crystal & space group & functional & result \\
\hline
LaIn6Bi & Cmmm & r2SCAN & unscreened free-carrier plasma energy ħω_p 5.55 eV; lowest principal unscreened plasma frequency 5.30 eV; lowest volume plasmon energy E$_p$ 11.46 eV; −ε′/ε″ (633 nm) 1.1; solar absorptance of an opaque sample 22 %; T$_{vis}$ of a 10 nm film 18 % \\
orthorhombic GaSCl & Pmn2$_1$, #31 & r²SCAN+rVV10 & Ga root mean square displacement (1D RMSD) at 298 K 0.110 angstrom; S root mean square displacement (1D RMSD) at 298 K 0.107 angstrom; Cl root mean square displacement (1D RMSD) at 298 K 0.149 angstrom \\
Y2Rh5CuB2 & P4/mbm, No. 127 & r2SCAN & D(E$_F$) 0.47 per eV per atom \\
orthorhombic Ta-Nb compound Ta$_3$Nb$_{13}$ & Amm2, #38 & r2SCAN & d$_{NN}$(Nb–Nb) 2.85 angstrom; nearest-neighbour Ta–Nb distance 2.86 angstrom \\
monoclinic Fe(SeO$_3$)F & P2$_1$/c, #14 & r²SCAN+U & D$_{calc}$ 4.32 g cm⁻³; formation energy with respect to competing phases -19 meV/atom \\
RbZnIF2 & Cmcm & r²SCAN+rVV10 & F 2p orbital occupancy per atom 5.8; centroid of the occupied F 2p PDOS (E$_{VBM}$ = 0) -4.04 eV \\
LaCuGa11 & C2/m & r2SCAN & L* 91; CIELAB a* (+ red, − green) 1; CIE 1976 b* coordinate 1; colour coordinate C* (CIELAB) 1 \\
tetragonal Hf-Al compound Hf$_2$Al & I4/mcm, #140 & r2SCAN & λ 0.55; relative contribution of the three lowest phonon branches to λ 38 %; superconducting T$_c$ 1.4 K; anisotropic superconducting transition temperature 1.7 K; McMillan superconducting critical temperature 1.6 K; Allen–Dynes T$_c$ 1.6 K \\